DFT results

crystal, space group, functional, result
Au2SnBi, Pm, r2SCAN, E_hull 44 meV per atom; crystal binding energy relative to isolated atoms 3.13 eV/atom; electronic DOS g(E_F) 0.43 per eV per atom; unrenormalised electronic heat capacity coefficient 4.08 mJ/(mol K²); density 12.81 g/cc; spin-orbit-corrected formation energy per atom 0.002 eV/atom
TiTeS, #166, r²SCAN+rVV10, E_hull 20 meV per atom; crystal binding energy relative to isolated atoms 4.68 eV/atom; electronic DOS g(E_F) 0.30 per eV per atom; unrenormalised electronic heat capacity coefficient 2.10 mJ/(mol K²); density 4.84 g/cc; spin-orbit-corrected formation energy per atom -1.182 eV/atom
MnRhSi, P-62m, r2SCAN, E_hull 0.0 meV per atom; crystal binding energy relative to isolated atoms 5.17 eV/atom; electronic DOS g(E_F) 0.25 per eV per atom; unrenormalised electronic heat capacity coefficient 1.77 mJ/(mol K²); density 7.45 g/cc
Zn3Rh2La, #191, r2SCAN, E_hull 78 meV per atom; crystal binding energy relative to isolated atoms 3.78 eV/atom; electronic DOS g(E_F) 0.49 per eV per atom; unrenormalised electronic heat capacity coefficient 6.96 mJ/(mol K²); density 8.58 g/cc
BaAu4Sn, C2/m, r2SCAN, E_hull 59 meV per atom; crystal binding energy relative to isolated atoms 3.62 eV/atom; electronic DOS g(E_F) 0.39 per eV per atom; unrenormalised electronic heat capacity coefficient 5.52 mJ/(mol K²); density 11.96 g/cc; spin-orbit-corrected formation energy per atom -0.454 eV/atom
Ca2In3Ga2, C2/m, r2SCAN, E_hull 84 meV per atom; crystal binding energy relative to isolated atoms 2.88 eV/atom; electronic DOS g(E_F) 0.45 per eV per atom; unrenormalised electronic heat capacity coefficient 7.42 mJ/(mol K²); density 5.48 g/cc
BaSnGe, P63/mmc, r2SCAN, E_hull 33 meV per atom; crystal binding energy relative to isolated atoms 3.69 eV/atom; electronic DOS g(E_F) 0.10 per eV per atom; unrenormalised electronic heat capacity coefficient 0.69 mJ/(mol K²); density 5.71 g/cc; spin-orbit-corrected formation energy per atom -0.630 eV/atom
KHgBr, P4/nmm, r²SCAN+rVV10, E_hull 125 meV per atom; crystal binding energy relative to isolated atoms 2.24 eV/atom; electronic DOS g(E_F) 0.10 per eV per atom; unrenormalised electronic heat capacity coefficient 0.72 mJ/(mol K²); density 5.20 g/cc; spin-orbit-corrected formation energy per atom -1.177 eV/atom